DFT results

At the DFT-PBEsol level, BiCuTlCl₆ (No. 5) shows a cell volume of 530.5 Å³, a number of formula units Z of 2 and a volume per atom of 29.47 Å³. At the r²SCAN+rVV10 level, GaInTeSe (No. 156) shows a cell volume (4 atoms) of 119.5 Å³. At the PET-MAD-S 1.6 (machine-learned potential) level, Ag₃Ti (No. 44) shows a cell volume (8 atoms) of 136.1 Å³. According to DFT-r2SCAN, Ag₅FCl₄ (No. 139) has a cell volume (20 atoms) of 426.3 Å³. According to DFT-r2SCAN, CoNi6Rh (P4/mmm) has a cell volume of 88.64 Å³ and a number of atoms in the cell of 8. According to DFT-r2SCAN, kalsilite (AlKSiO₄) (No. 173) has a cell volume of 201.5 Å³, a number of formula units Z of 2 and a volume per atom of 14.39 Å³. At the PET-OMat-S (machine-learned potential) level, GaFeMnV (No. 216) shows a cell volume (Z = 4) of 192.1 Å³ and a volume per atom of 12.00 Å³. At the PET-OMat-S (machine-learned potential) level, Sn₅SiGe₆ (No. 157) shows a cell volume (12 atoms) of 341.1 Å³ and a volume per atom of 28.43 Å³. At the DFT-r2SCAN level, NaBaScF6 (P-31c) shows a cell volume (18 atoms) of 305.6 Å³. At the DFT-PBE level, Co₃TmGe (No. 129) shows a cell volume of 150.1 Å³ and a number of atoms in the cell of 10. According to DFT-r2SCAN, spinel Cr₄InAgS₈ has a cell volume (56 atoms) of 1075 Å³ and a volume per atom of 19.20 Å³. At the DFT-HSE06 level, sodium monoxide (No. 225) shows a cell volume (Z = 4) of 167.2 Å³. At the DFT-PBEsol level, C15 Ir₂Sc shows a cell volume of 392.9 Å³ and a number of formula units Z of 8. At the r²SCAN+rVV10 level, Ga₃Y₈Te₄Se (No. 166) shows a cell volume (hexagonal axes, Z = 3) of 1307 Å³ and a volume per atom of 27.22 Å³. According to DFT-r2SCAN, Co13Al11 (P4/mmm) has a cell volume of 273.1 Å³ and a number of formula units Z of 1. According to PET-OMat-S (machine-learned potential), ZrAgCu4 (F-43m) has a cell volume (Z = 4) of 339.9 Å³. At the DFT-PBEsol level, MoNb₃Ta₄C₆ (No. 6) shows a cell volume of 167.9 Å³, a number of atoms in the cell of 14 and a volume per atom of 11.99 Å³. According to DFT-PBEsol, lutetium sesquisulfide (No. 167) has a cell volume (hexagonal axes, Z = 6) of 692.6 Å³ and a volume per atom of 23.09 Å³. At the PBE0 level, K2TeCl4 (I4/mmm) shows a cell volume (14 atoms) of 457.7 Å³ and a volume per atom of 32.70 Å³. According to SCAN, Cu2Sn (Fm-3m) has a cell volume of 212.6 Å³ and a number of formula units Z of 4. At the r²SCAN+rVV10 level, Cu₄KP₂ (No. 65) shows a cell volume of 237.4 Å³ and a number of atoms in the cell of 14. At the DFT-r2SCAN level, InTi₂ (No. 139) shows a cell volume (6 atoms) of 111.4 Å³. At the DFT-HSE06 level, SiTeCl2 (Cmcm) shows a cell volume (16 atoms) of 637.1 Å³. According to DFT-r2SCAN, IrRhV₂ (No. 38) has a cell volume (Z = 2) of 108.1 Å³. According to MACE-MPA-0 (machine-learned potential), Na₂CsRbSeS (No. 44) has a cell volume of 759.3 Å³, a number of atoms in the cell of 24 and a volume per atom of 31.64 Å³. According to r²SCAN+rVV10, β-glycine (C2H5O2N) (P21) has a cell volume of 148.6 Å³ and a number of atoms in the cell of 20. At the SevenNet-l3i5 (machine-learned potential) level, ZrCu₂AgSe₄ (No. 121) shows a cell volume of 396.5 Å³, a number of formula units Z of 2 and a volume per atom of 24.78 Å³. At the DFT (LDA) level, MoTa₂Ti (No. 216) shows a cell volume of 257.6 Å³, a number of atoms in the cell of 16 and a volume per atom of 16.10 Å³. According to DFT-PBEsol, InAl₃N₂PAs (No. 1) has a cell volume (8 atoms) of 129.3 Å³ and a volume per atom of 16.16 Å³. At the DFT-r2SCAN level, Tl₂SbTe (No. 123) shows a cell volume (4 atoms) of 123.7 Å³ and a volume per atom of 30.92 Å³. At the r²SCAN+rVV10 level, PbMn₂O₆C (No. 148) shows a cell volume (hexagonal axes, Z = 6) of 811.8 Å³. According to HSE12, PdRhWV (No. 47) has a cell volume (Z = 1) of 55.93 Å³ and a volume per atom of 13.98 Å³.